{"compound": "Ba4PtAg", "space_group": "C2/c", "method": "r2SCAN+rVV10", "Drude plasma frequency [eV]": 2.29, "root-mean-square Fermi velocity [×10⁵ m/s]": 3.43, "resistivity–mean free path product (ρλ) [×10⁻¹⁶ Ω m²]": 34.1, "lowest Drude plasma frequency [eV]": 2.11, "maximum Drude plasma frequency [eV]": 2.42, "product of resistivity and electron mean free path along the most favourable axis [×10⁻¹⁶ Ω m²]": 31.1}
{"compound": "BaIn2", "space_group": "Imma", "system": "(001) plane strained biaxially by +0.75%", "method": "hybrid DFT (HSE06)", "softest optical mode frequency at q = 0 (negative if unstable) [cm-1]": 61.14}
{"compound": "Mg3ZnO4", "space_group": "R-3m", "method": "DFT (r2SCAN)", "energy above hull (E_hull) [meV atom⁻¹]": 26, "energy of cohesion [eV per atom]": 4.86, "crystal density [g/cm^3]": 4.47}
{"compound": "InSbTe3", "space_group": "R3m", "system": "free holes", "method": "HSE06+SOC", "peak thermoelectric power factor per relaxation time at room temperature for a thermopower magnitude of 100 μV/K or more [×10¹⁰ W/(m K² s)]": 3.5, "peak thermoelectric power factor per relaxation time at 600 K for a thermopower magnitude of 100 μV/K or more [×10¹⁰ W/(m K² s)]": 23}
{"compound": "C12H11CuIN3O", "space_group": "P-1", "method": "r2SCAN+rVV10", "electric field gradient Vzz at Cu [×10²¹ V/m²]": -4.83, "asymmetry parameter η of the Cu EFG tensor": 0.67, "abs(CQ) for Cu [MHz]": 25.7, "highest pure quadrupole resonance frequency of copper [MHz]": 13.8, "electric field gradient Vzz at O [×10²¹ V/m²]": -15.4, "asymmetry parameter η of the O EFG tensor": 0.01}
{"compound": "Ba5CrN5", "space_group": "C2/m", "system": "at 600 K", "method": "r2SCAN+rVV10", "Λ_median of heat-carrying phonons [nm]": 31, "median vg (heat carriers) [km s⁻¹]": 2.1, "median relaxation time of heat-carrying phonons [ps]": 12}
{"compound": "NaSi17", "space_group": "Fd-3m", "method": "DFT (r2SCAN)", "reflectivity at 450 nm [%]": 40, "reflectivity at 550 nm [%]": 34, "reflectivity at 633 nm [%]": 31, "reflectivity at 650 nm [%]": 30}
{"compound": "CaHf(BO3)2", "space_group": "R-3", "system": "free holes", "method": "r2SCAN+SOC", "thermoelectric power (TEP) at 900 K with doping of 1e+18 per cubic centimetre [μV/K]": 828, "thermoelectric power (TEP) at 900 K with doping of 1e+19 per cubic centimetre [μV/K]": 629, "thermoelectric power (TEP) at 900 K with doping of 1e+20 per cubic centimetre [μV/K]": 431, "thermoelectric power (TEP) at 900 K with doping of 1e+21 per cubic centimetre [μV/K]": 235}
{"compound": "vysotskite (PdS)", "method": "DFT (r2SCAN)", "crystal density [g/cm^3]": 6.61, "decomposition energy (negative if stable) [meV atom⁻¹]": -128, "energy of cohesion [eV per atom]": 3.99, "experiment": "density = 6.7 g/cm³ (300 K), cohesive energy = 3.8 eV per atom"}
{"compound": "CsYGeS4", "space_group": "P2_1/m", "method": "hybrid DFT (HSE06)", "calculated band gap [eV]": 3.17}
{"compound": "Y6Cu2C", "space_group": "P2_1/c", "method": "DFT (r2SCAN)", "Drude plasma frequency [eV]": 1.49, "root-mean-square Fermi velocity [×10⁵ m/s]": 1.43, "resistivity–mean free path product (ρλ) [×10⁻¹⁶ Ω m²]": 34.4, "lowest Drude plasma frequency [eV]": 1.25, "maximum Drude plasma frequency [eV]": 1.80, "product of resistivity and electron mean free path along the most favourable axis [×10⁻¹⁶ Ω m²]": 24.2}
{"compound": "Pt5B2", "space_group": "C2/c", "method": "DFT (r2SCAN)", "bare conduction-electron plasma energy Ep [eV]": 5.12, "quasi-static Q_LSPR (−ε1/ε2) at 633 nm": 0.15, "opaque-surface solar absorptance α_sol [%]": 41, "T_vis of a 10 nm film [%]": 30, "mean interband ε″ (800–2500 nm)": 32}